DFT results

r²SCAN+U shifted to the HSE06 gap run on LaCu3Cr4O12 (Im-3) finished: direct contribution to the absorption coefficient at 589 nm = 34 per μm, ideal PCE at 0.5 μm absorber thickness (direct transitions only) = 25.6 %
r²SCAN+rVV10 run on In(101) on top of Ta2Si(112), lattice match 2 finished: work of separation = 2.60 J/m^2, shortest distance across the interface = 2.78 Å, Φ(In) − Φ(Ta2Si) = 0.152 eV
HSE06 run on Pt2Mo (Immm), under uniaxial strain of -3% in the [010] direction finished: wavenumber of the lowest-lying optical phonon at the Brillouin zone centre (negative if imaginary) = 118.8 cm⁻¹
HSE06 run on amorphous In2O3, interstitial Ni, mean over sites (remark: this method missed its lab check; a learned potential made the glass) finished: vertical CTL (+3 → +2) vs. VBM = 2.01 eV, vertical CTL (+3 → +2) depth from the CBM = 0.09 eV
HSE06 + SOC run on AuCuTeSe3 (P21/m) finished: undoped Seebeck coefficient at 300 K in the density-of-states scattering model = -179 uV/K, undoped Seebeck coefficient at 600 K in the density-of-states scattering model = -134 uV/K, undoped Seebeck coefficient at 900 K in the density-of-states scattering model = -126 uV/K
r2SCAN run on Al4Cu3PtLa2 (P-4m2) finished: ε′(633 nm) = -4.4, imaginary dielectric function ε2(633 nm) = 13
r2SCAN run on ZrMn4Si2 (P42/mnm) finished: avg. Bader charge (Zr) = 1.60 e, avg. Bader charge (Mn) = 0.14 e, avg. Bader charge (Si) = -1.08 e
r2SCAN run on PrZn3P3 (P63/mmc) (remark: has imaginary modes; may be too low, without LO-TO splitting) finished: high-frequency edge of the phonon DOS = 358 cm⁻¹
r2SCAN run on Sn2InAuZn2Te8 (P-4) finished: volume per atom = 33.8 A^3/atom
r²SCAN+rVV10 run on GeSb4S7 (P-3m1), +1.5% biaxial strain in (0001), no Poisson relaxation finished: average nearest-neighbour interatomic distance = 2.704 Å, shortest S–X distance (X in the first shell) = 2.669 Å, maximum distance from S to its first-shell neighbors = 2.905 Å
r²SCAN with HSE06 band edges run on Hf3GeO8 (I-42m), nitrogen on the oxygen site, on the 8i (0.21, 0.21, 0.41) site finished: PL band width W(300 K) for electron capture by the 0 state = 0.72 eV
r2SCAN run on RbHTeOF4 (C2/c) finished: shear modulus = 8.9 GPa, modulus of elasticity in tension = 23.1 GPa, transverse contraction ratio = 0.29, crystal density = 3.86 g/cc, bulk modulus under hydrostatic loading = 18.7 GPa, AU = 1.4
r²SCAN+rVV10 run on BiZn2CaSb (P3m1) finished: total DOS at the Fermi energy calculated with SOC = 0.04 per eV per atom
r2SCAN run on Ta3TiC (Pm) finished: ΔHf = -0.37 eV atom⁻¹
r²SCAN+U run on CoCsGeO4 (Pna21) finished: net magnetic moment μ = 0.00 μB/atom
r2SCAN run on Pd3Ca2Sr2 (C2/m) finished: elastic stiffness constant C11 = 45.1 GPa, elastic stiffness constant C12 = 37.9 GPa, elastic stiffness constant C13 = 25.3 GPa, elastic stiffness constant C22 = 76.1 GPa, elastic stiffness constant C23 = 39.2 GPa, elastic stiffness constant C33 = 43.6 GPa